SiW2 (space group No. 72) by DFT-PBE → unit cell volume 175.9 Å³, number of atoms in the cell 12
Ga3Ge2RuScY2 (space group No. 38) by DFT-r2SCAN → unit-cell volume 340.9 Å³, number of formula units Z 2
Ni3O2 (space group No. 166) by DFT-PBEsol → unit cell volume (hexagonal axes, Z = 3) 161.9 Å³, volume per atom 10.79 Å³
C2Cr2GaNb (space group No. 194) by DFT-r2SCAN → volume of the conventional unit cell (Z = 2) 141.6 Å³, volume per atom 11.80 Å³
Au3O6Pb (space group No. 12) by DFT-r2SCAN → unit cell volume 295.0 Å³, number of atoms in the cell 20
Hg2MgSSe2 (space group No. 1) by r2SCAN+rVV10+SOC → unit cell volume (Z = 2) 318.6 Å³
TaTi3Si3Ge (space group Pm) by DFT-PBEsol → unit cell volume 118.7 Å³, number of formula units Z 1
CdO32Sr3V12 (space group No. 12) by r2SCAN+U → cell volume (96 atoms) 1323 Å³
2H-BaNiO3 by DFT-PBEsol → unit cell volume (Z = 2) 129.1 Å³
LuO3Y (space group No. 161) by DFT-PBEsol → unit-cell volume (hexagonal axes, 30 atoms) 414.6 Å³
Ag2PdSc3 (space group No. 123) by DFT-PBEsol → volume of the unit cell 112.1 Å³, number of atoms in the cell 6
InSb3Se6 (space group No. 160) by DFT (LDA) → cell volume V (hexagonal axes, Z = 3) 755.8 Å³, volume per atom 25.19 Å³
C2CoNd (space group No. 38) by DFT-r2SCAN → unit cell volume (Z = 2) 103.8 Å³
Ca2SrTe3 (space group No. 71) by r2SCAN+D3(BJ) → unit-cell volume 402.2 Å³, number of formula units Z 2
ScZr2TaO8 (space group I-4) by SevenNet-l3i5+D3(BJ) (machine-learned potential) → volume of the conventional unit cell (24 atoms) 269.7 Å³
ordered Ag3Zn0.5Mg0.5 (space group No. 123) by PET-OMAD-S (machine-learned potential) → unit cell volume 131.1 Å³, number of atoms in the cell 8, volume per atom 16.39 Å³
CaBr2 (space group Fm-3m) by DFT-PBEsol → unit cell volume (Z = 4) 348.9 Å³
BaPtCuBi2 (space group P21/m) by r2SCAN+rVV10 → unit cell volume 256.1 Å³, number of atoms in the cell 10
PbZnSeTe (space group R3m) by DFT-PBE → cell volume (hexagonal axes, Z = 3) 364.2 Å³
In2N3Y (space group No. 186) by DFT-r2SCAN → unit cell volume 740.6 Å³, number of atoms in the cell 48
InIr2Mg4Si (space group No. 187) by DFT-r2SCAN → unit cell volume (Z = 1) 144.1 Å³
Ag2Sc (space group No. 139) by DFT-HSE06 → volume of the unit cell (Z = 2) 113.2 Å³
Pb2TiSnO6 (space group P4/mmm) by DFT-PBEsol → unit cell volume (10 atoms) 127.8 Å³, volume per atom 12.78 Å³
ZrWN2 (space group P-6m2) by DFT-PBE → conventional cell volume 44.52 Å³, number of formula units Z 1
Au2BiCu2Sn3 (space group No. 156) by DFT-r2SCAN → cell volume V (8 atoms) 171.8 Å³
Hf4Si5W (space group No. 166) by PW91 → cell volume V (hexagonal axes, Z = 3) 556.7 Å³
F6FeY (space group No. 225) by PET-OMat-S (machine-learned potential) → conventional cell volume (32 atoms) 566.3 Å³
Ge9Si6Sn (space group No. 156) by CHGNet 0.3.0 (machine-learned potential) → conventional cell volume 369.9 Å³, number of formula units Z 1
AsCa3Sb (space group No. 221) by AM05 → volume of the unit cell (5 atoms) 160.4 Å³
gamma-CuTi-type AgTi by DFT-r2SCAN → unit cell volume 68.64 Å³, number of atoms in the cell 4
Mg5Pt2 (space group No. 15) by SevenNet-l3i5 (machine-learned potential) → cell volume 547.7 Å³, number of formula units Z 4
Rb2LiUH6 (space group Fm-3m) by DFT-r2SCAN → conventional cell volume 696.4 Å³, number of atoms in the cell 40, volume per atom 17.41 Å³